Calculated properties

TiSn3S4Se4 (P3m1, #156) by r²SCAN (remark: doubtful: it includes the strain energy of another functional's geometry) → formation energy from the elements -0.65 eV/atom
C12H26N2O10 (P-1, #2) by r2SCAN+rVV10 → formation energy from the elements -0.59 eV/atom
Co0.125Al1.875O3 (R-3c, #167), randomly mixed alloy by r²SCAN → formation energy from the elements -3.18 eV/atom
scandium indium hafnium sulfide (ScInHfS5) (R-3m, #166) by r2SCAN+rVV10 → formation energy from the elements -1.55 eV/atom
copper niobium telluride (CuNbTe2) (P2_1/m, #11) by r²SCAN → formation energy from the elements -0.40 eV/atom
KCe2S4 (Pnma) by r2SCAN+rVV10 → formation energy from the elements -2.10 eV/atom
Na2Ga2O2SeS (Pm) by r²SCAN → formation energy from the elements -1.57 eV/atom
cobalt carbide (CoC4) (Pmmm, #47) by r2SCAN+rVV10 → formation energy from the elements 0.56 eV/atom
Sr3ZnGe3Si2 (P-62m, #189) by revTPSS → formation energy from the elements -0.35 eV/atom
Ba2Ti3Ru4O18 (P21/c) by r²SCAN → formation energy from the elements -2.23 eV/atom
silver gold aluminum sulfide (AgAuAl2S4) (I-4, #82) by PBEsol+D3 → formation energy from the elements -0.78 eV/atom
silver bismuth gallium sulfide (Ag2BiGaS4) (I-42m, #121) by r²SCAN → formation energy from the elements -0.40 eV/atom